r2SCAN+rVV10 run on tetragonal As2Ba2Be2Mn2Te3 (I-4m2) finished: calculated band gap = 0.70 eV
r2SCAN+U shifted to the HSE06 gap run on Y2Co(SO4)2(TeO3)2 (P-1) finished: onset of direct absorption at 1 per μm = 5.18 eV, calculated onset above band gap = 0.44 eV, onset of direct absorption at 10 per μm = 6.04 eV, direct absorption at 589 nm = 0.00 per μm, efficiency of an ideal solar cell 0.5 μm thick by direct absorption = 0.0 %
DFT (LDA) run on tetragonal intermetallic HfZrMoCo (P4mm), in the HfZrMoRh lattice finished: net magnetic moment = 0.03 μB/atom
DFT-r2SCAN run on LaNb7O12 (P21/c) finished: mean Bader charge (La) = 2.23 e, mean Bader charge (Nb) = 1.88 e, mean Bader charge (O) = -1.28 e
r2SCAN+rVV10 run on monoclinic As2La6SSe3 (C2/m) finished: width of hyperbolic range = 0.00 eV, mean interband ε2 from 800 to 2500 nm = 4.9
DFT-r2SCAN run on cubic intermetallic Mg2IrAg (Fm-3m) finished: wavelength (dip in reflectance) = 420 nm, reflectance (dip in reflectance) = 50 %
DFT-r2SCAN run on monoclinic cesium cadmium zinc oxide (Cs2CdZn2O4) (C2/m) finished: energy above hull = 19 meV/atom, cohesive energy = 3.28 eV/atom, density = 6.06 g/cm³
r2SCAN+rVV10 run on BeS(110) (F-43m) covered by AuSn(0001) (P6_3/mmc) finished: shortest distance across = 2.35 Å, interface dipole = -0.713 eV
DFT-r2SCAN run on (101)-oriented monoclinic CNZr2 surface (C2/m) finished: work function = 2.62 eV
DFT-r2SCAN run on Ir3Zn on amorphous Al2O3 (remark: a learned potential made the glass; this method failed a lab check: effective work function on HfO₂) finished: effective work function = 4.327 eV
DFT-HSE06 run on K3ScSi2O7 (P63/mmc) finished: calculated band gap = 5.25 eV
DFT-r2SCAN run on monoclinic zirconium niobium carbide (ZrNb5C5) (Cm) finished: formation energy = -0.77 eV/atom